Simulation summary

r²SCAN, harmonic, at constant volume predicts that Ni₃Ge₂ in Pmmn, #59 has a constant-volume heat capacity at 298 K (r2SCAN, harmonic approximation) of 116.5 J/(mol K).
r²SCAN, harmonic, at constant volume gives BaPbScTaO₆ in R3m, #160 a constant-volume heat capacity at 298 K (r2SCAN, harmonic approximation) of 205 J/(mol K).
r²SCAN+rVV10, harmonic, at constant volume predicts that TaNi₂Se₂ in Pnma, #62 has a constant-volume heat capacity at 298 K (r2SCAN, harmonic approximation) of 117.0 J/(mol K).
r²SCAN+rVV10, harmonic, at constant volume predicts that La₅Zn₂O₂ in Ima2, #46 has a constant-volume heat capacity at 298 K (r2SCAN, harmonic approximation) of 212.4 J/(mol K).
r²SCAN, harmonic, at constant volume gives LiTa₁₁Si₂₄ in C2, #5 (element: Li) a constant-volume heat capacity at 298 K (r2SCAN, harmonic approximation) of 781 J/(mol K).
r²SCAN+rVV10, harmonic, at constant volume gives SrPdPtAs2 in P21/c a constant-volume heat capacity at 298 K (r2SCAN, harmonic approximation) of 120.5 J/(mol K).
r²SCAN+rVV10, harmonic, at constant volume gives Ca₅ZnO₆ in C2/m, #12 a constant-volume heat capacity at 298 K (r2SCAN, harmonic approximation) of 251 J/(mol K).
r²SCAN, harmonic, at constant volume gives ZnGa₂GeP₄ in I-4, #82 a constant-volume heat capacity at 298 K (r2SCAN, harmonic approximation) of 173.6 J/(mol K).